When In4 N12 Sc3 Y5 (I-4m2) is calculated with PBEsol, the cell volume is 625.4 Å³ and the number of atoms in the cell is 48.